{"formula": "K2Sn2Si2O7", "sg": "P-3m1, no. 164", "case": "600 K", "xc": "r²SCAN", "single-grain lattice thermal conductivity κl (a axis, 100 nm grain) [W/(m·K)]": 2.0, "grain-interior phonon thermal conductivity parallel to b at 100 nm grain size [W/(m·K)]": 2.0, "lattice thermal conductivity κL of an individual 100 nm crystallite along the c axis [W/(m·K)]": 1.0}
{"formula": "IrSbS", "sg": "Pca21, no. 29", "case": "300 K", "xc": "r²SCAN", "single-grain lattice thermal conductivity κl (a axis, 100 nm grain) [W/(m·K)]": 9.6, "grain-interior phonon thermal conductivity parallel to b at 100 nm grain size [W/(m·K)]": 8.2, "lattice thermal conductivity κL of an individual 100 nm crystallite along the c axis [W/(m·K)]": 11}
{"formula": "Rh2O3(II)-type In2O3", "case": "300 K", "xc": "r²SCAN", "single-grain lattice thermal conductivity κl (a axis, 100 nm grain) [W/(m·K)]": 6.4, "grain-interior phonon thermal conductivity parallel to b at 100 nm grain size [W/(m·K)]": 6.4, "lattice thermal conductivity κL of an individual 100 nm crystallite along the c axis [W/(m·K)]": 6.2}
{"formula": "Ba4In2Se2S5", "sg": "P4/mbm, no. 127", "case": "600 K", "xc": "r2SCAN+rVV10", "single-grain lattice thermal conductivity κl (a axis, 100 nm grain) [W/(m·K)]": 0.65, "grain-interior phonon thermal conductivity parallel to b at 100 nm grain size [W/(m·K)]": 0.65, "lattice thermal conductivity κL of an individual 100 nm crystallite along the c axis [W/(m·K)]": 0.63}
{"formula": "alpha-Zr2O(PO4)2", "case": "300 K", "xc": "r²SCAN", "single-grain lattice thermal conductivity κl (a axis, 100 nm grain) [W/(m·K)]": 2.8, "grain-interior phonon thermal conductivity parallel to b at 100 nm grain size [W/(m·K)]": 5.4, "lattice thermal conductivity κL of an individual 100 nm crystallite along the c axis [W/(m·K)]": 2.0}
{"formula": "YCuF6", "sg": "R-3, no. 148", "case": "300 K", "xc": "r²SCAN", "single-grain lattice thermal conductivity κl (a axis, 100 nm grain) [W/(m·K)]": 1.9, "grain-interior phonon thermal conductivity parallel to b at 100 nm grain size [W/(m·K)]": 1.9, "lattice thermal conductivity κL of an individual 100 nm crystallite along the c axis [W/(m·K)]": 2.7}
{"formula": "CsTmS2", "sg": "R-3m, no. 166", "case": "600 K", "xc": "r2SCAN+rVV10", "single-grain lattice thermal conductivity κl (a axis, 100 nm grain) [W/(m·K)]": 1.8, "grain-interior phonon thermal conductivity parallel to b at 100 nm grain size [W/(m·K)]": 1.8, "lattice thermal conductivity κL of an individual 100 nm crystallite along the c axis [W/(m·K)]": 1.0}
{"formula": "Ga2SnTe", "sg": "I-42d, no. 122", "case": "300 K", "xc": "r2SCAN+rVV10", "single-grain lattice thermal conductivity κl (a axis, 100 nm grain) [W/(m·K)]": 4.3, "grain-interior phonon thermal conductivity parallel to b at 100 nm grain size [W/(m·K)]": 4.3, "lattice thermal conductivity κL of an individual 100 nm crystallite along the c axis [W/(m·K)]": 3.4}
{"formula": "CaZnO2", "sg": "Pna21", "case": "at 300 K", "xc": "r²SCAN", "single-grain lattice thermal conductivity κl (a axis, 100 nm grain) [W/(m·K)]": 4.1, "grain-interior phonon thermal conductivity parallel to b at 100 nm grain size [W/(m·K)]": 4.3, "lattice thermal conductivity κL of an individual 100 nm crystallite along the c axis [W/(m·K)]": 6.5}
{"formula": "LiErP4O12", "sg": "C2/c, no. 15", "case": "300 K", "xc": "r²SCAN", "single-grain lattice thermal conductivity κl (a axis, 100 nm grain) [W/(m·K)]": 2.1, "grain-interior phonon thermal conductivity parallel to b at 100 nm grain size [W/(m·K)]": 2.0, "lattice thermal conductivity κL of an individual 100 nm crystallite along the c axis [W/(m·K)]": 1.8}
{"formula": "Sr2CrPaS6", "sg": "P21/c, no. 14", "case": "600 K", "xc": "r²SCAN", "single-grain lattice thermal conductivity κl (a axis, 100 nm grain) [W/(m·K)]": 0.91, "grain-interior phonon thermal conductivity parallel to b at 100 nm grain size [W/(m·K)]": 0.99, "lattice thermal conductivity κL of an individual 100 nm crystallite along the c axis [W/(m·K)]": 1.0}
{"formula": "ScGaO3", "sg": "C2/c, no. 15", "case": "300 K", "xc": "r²SCAN", "single-grain lattice thermal conductivity κl (a axis, 100 nm grain) [W/(m·K)]": 6.2, "grain-interior phonon thermal conductivity parallel to b at 100 nm grain size [W/(m·K)]": 7.2, "lattice thermal conductivity κL of an individual 100 nm crystallite along the c axis [W/(m·K)]": 10}
{"formula": "Ba5Nd8Mn4O21", "sg": "I4/m, no. 87", "case": "300 K", "xc": "r2SCAN+U", "single-grain lattice thermal conductivity κl (a axis, 100 nm grain) [W/(m·K)]": 0.85, "grain-interior phonon thermal conductivity parallel to b at 100 nm grain size [W/(m·K)]": 0.85, "lattice thermal conductivity κL of an individual 100 nm crystallite along the c axis [W/(m·K)]": 1.5}
{"formula": "La2CrO2Se2", "sg": "P-1", "case": "at 600 K", "xc": "r²SCAN", "single-grain lattice thermal conductivity κl (a axis, 100 nm grain) [W/(m·K)]": 1.6, "grain-interior phonon thermal conductivity parallel to b at 100 nm grain size [W/(m·K)]": 1.7, "lattice thermal conductivity κL of an individual 100 nm crystallite along the c axis [W/(m·K)]": 1.1}
{"formula": "BaV2SiO8", "sg": "P-3", "case": "at 600 K", "xc": "r²SCAN", "single-grain lattice thermal conductivity κl (a axis, 100 nm grain) [W/(m·K)]": 2.1, "grain-interior phonon thermal conductivity parallel to b at 100 nm grain size [W/(m·K)]": 2.1, "lattice thermal conductivity κL of an individual 100 nm crystallite along the c axis [W/(m·K)]": 1.0}
{"formula": "Na2GeO3", "sg": "Cmc21, no. 36", "case": "300 K", "xc": "r²SCAN", "single-grain lattice thermal conductivity κl (a axis, 100 nm grain) [W/(m·K)]": 2.9, "grain-interior phonon thermal conductivity parallel to b at 100 nm grain size [W/(m·K)]": 3.2, "lattice thermal conductivity κL of an individual 100 nm crystallite along the c axis [W/(m·K)]": 4.5}
{"formula": "KCr3S5", "sg": "C2/m, no. 12", "case": "600 K", "xc": "r²SCAN", "single-grain lattice thermal conductivity κl (a axis, 100 nm grain) [W/(m·K)]": 1.0, "grain-interior phonon thermal conductivity parallel to b at 100 nm grain size [W/(m·K)]": 4.3, "lattice thermal conductivity κL of an individual 100 nm crystallite along the c axis [W/(m·K)]": 1.7}
{"formula": "CuSe2Br", "sg": "P21/c, no. 14", "case": "300 K", "xc": "r2SCAN+rVV10", "single-grain lattice thermal conductivity κl (a axis, 100 nm grain) [W/(m·K)]": 1.2, "grain-interior phonon thermal conductivity parallel to b at 100 nm grain size [W/(m·K)]": 0.99, "lattice thermal conductivity κL of an individual 100 nm crystallite along the c axis [W/(m·K)]": 0.50}
{"formula": "YbAlO3", "sg": "Pnma", "case": "at 300 K", "xc": "r²SCAN", "single-grain lattice thermal conductivity κl (a axis, 100 nm grain) [W/(m·K)]": 5.5, "grain-interior phonon thermal conductivity parallel to b at 100 nm grain size [W/(m·K)]": 6.3, "lattice thermal conductivity κL of an individual 100 nm crystallite along the c axis [W/(m·K)]": 5.9}
{"formula": "GaAlO3", "sg": "Pna21", "case": "at 300 K", "xc": "r²SCAN", "single-grain lattice thermal conductivity κl (a axis, 100 nm grain) [W/(m·K)]": 3.8, "grain-interior phonon thermal conductivity parallel to b at 100 nm grain size [W/(m·K)]": 3.0, "lattice thermal conductivity κL of an individual 100 nm crystallite along the c axis [W/(m·K)]": 3.2}
{"formula": "MnAlO3", "sg": "P-1, no. 2", "case": "600 K", "xc": "r2SCAN+U", "single-grain lattice thermal conductivity κl (a axis, 100 nm grain) [W/(m·K)]": 6.7, "grain-interior phonon thermal conductivity parallel to b at 100 nm grain size [W/(m·K)]": 6.4, "lattice thermal conductivity κL of an individual 100 nm crystallite along the c axis [W/(m·K)]": 7.2}
{"formula": "Sr3FeN3", "sg": "P63/m, no. 176", "case": "600 K", "xc": "r²SCAN", "remark": "metallic, and in good metals electrons carry most of the heat; the lattice part leaves out scattering by electrons, so may be too high", "single-grain lattice thermal conductivity κl (a axis, 100 nm grain) [W/(m·K)]": 1.4, "grain-interior phonon thermal conductivity parallel to b at 100 nm grain size [W/(m·K)]": 1.4, "lattice thermal conductivity κL of an individual 100 nm crystallite along the c axis [W/(m·K)]": 2.2}
{"formula": "SrPtWO6", "sg": "P312, no. 149", "case": "300 K", "xc": "r²SCAN", "single-grain lattice thermal conductivity κl (a axis, 100 nm grain) [W/(m·K)]": 4.0, "grain-interior phonon thermal conductivity parallel to b at 100 nm grain size [W/(m·K)]": 4.0, "lattice thermal conductivity κL of an individual 100 nm crystallite along the c axis [W/(m·K)]": 2.1}
{"formula": "CaSeO3", "sg": "Pnma, no. 62", "case": "600 K", "xc": "r²SCAN", "single-grain lattice thermal conductivity κl (a axis, 100 nm grain) [W/(m·K)]": 2.0, "grain-interior phonon thermal conductivity parallel to b at 100 nm grain size [W/(m·K)]": 2.5, "lattice thermal conductivity κL of an individual 100 nm crystallite along the c axis [W/(m·K)]": 2.3}